Simulation summary

1. FeTi4Sb2 (I4/mcm, no. 140): DFT-r2SCAN average partial charge on titanium by Bader partitioning 1.11 e, average partial charge on iron by Bader partitioning -1.69 e, average partial charge on antimony by Bader partitioning -1.38 e
2. Sn3PtRu2Mg3 (P-62m, no. 189): DFT-r2SCAN average partial charge on magnesium by Bader partitioning 1.59 e, average partial charge on ruthenium by Bader partitioning -1.20 e, average partial charge on platinum by Bader partitioning -2.24 e, average partial charge on tin by Bader partitioning -0.05 e
3. Sn2Nb (P6222, no. 180): DFT-r2SCAN average partial charge on niobium by Bader partitioning 0.71 e, average partial charge on tin by Bader partitioning -0.35 e
4. Sn3AuNb12 (Pmmm, no. 47): DFT-r2SCAN average partial charge on niobium by Bader partitioning 0.39 e, average partial charge on gold by Bader partitioning -1.74 e, average partial charge on tin by Bader partitioning -0.98 e
5. Sn2CuTi6 (P-62m, no. 189): DFT-r2SCAN average partial charge on titanium by Bader partitioning 0.96 e, average partial charge on copper by Bader partitioning -2.19 e, average partial charge on tin by Bader partitioning -1.78 e
6. Ni2B (I4/mcm): DFT-r2SCAN average partial charge on nickel by Bader partitioning 0.10 e, average partial charge on boron by Bader partitioning -0.20 e
7. SnNiAgS4 (Imma, no. 74): DFT-r2SCAN average partial charge on silver by Bader partitioning 0.46 e, average partial charge on nickel by Bader partitioning 0.84 e, average partial charge on tin by Bader partitioning 1.67 e, average partial charge on sulfur by Bader partitioning -0.74 e
8. Sn4VMg (I4/mcm, no. 140): DFT-r2SCAN average partial charge on magnesium by Bader partitioning 1.55 e, average partial charge on vanadium by Bader partitioning 0.49 e, average partial charge on tin by Bader partitioning -0.51 e
9. VTaHf2Ge2 (Immm, no. 71): DFT-r2SCAN average partial charge on hafnium by Bader partitioning 1.36 e, average partial charge on tantalum by Bader partitioning 0.28 e, average partial charge on vanadium by Bader partitioning 0.53 e, average partial charge on germanium by Bader partitioning -1.77 e
10. DyRbS2 (R-3m, no. 166): r2SCAN+rVV10 average partial charge on rubidium by Bader partitioning 0.80 e, average partial charge on dysprosium by Bader partitioning 1.97 e, average partial charge on sulfur by Bader partitioning -1.38 e
11. HfCe3Rb4Se8 (R-3m, no. 166): r2SCAN+rVV10 average partial charge on rubidium by Bader partitioning 0.78 e, average partial charge on cerium by Bader partitioning 1.76 e, average partial charge on hafnium by Bader partitioning 2.03 e, average partial charge on selenium by Bader partitioning -1.30 e
12. Ti5MnSb2 (I4/mcm): DFT-r2SCAN average partial charge on titanium by Bader partitioning 1.00 e, average partial charge on manganese by Bader partitioning -1.57 e, average partial charge on antimony by Bader partitioning -1.72 e
13. Ti3Zr2Pb5O15 (Pmm2, no. 25): DFT-r2SCAN average partial charge on lead by Bader partitioning 1.41 e, average partial charge on zirconium by Bader partitioning 2.64 e, average partial charge on titanium by Bader partitioning 2.29 e, average partial charge on oxygen by Bader partitioning -1.28 e
14. IrNi2Se6 (C2/m, no. 12): r2SCAN+rVV10 average partial charge on nickel by Bader partitioning 0.48 e, average partial charge on iridium by Bader partitioning 0.25 e, average partial charge on selenium by Bader partitioning -0.20 e
15. Mn2O5P (C2/c, no. 15): r2SCAN+U average partial charge on manganese by Bader partitioning 1.74 e, average partial charge on phosphorus by Bader partitioning 3.89 e, average partial charge on oxygen by Bader partitioning -1.47 e
16. Nb2V4Zn3C3 (C2/c): DFT-r2SCAN average partial charge on niobium by Bader partitioning 1.26 e, average partial charge on vanadium by Bader partitioning 1.17 e, average partial charge on zinc by Bader partitioning -0.59 e, average partial charge on carbon by Bader partitioning -1.81 e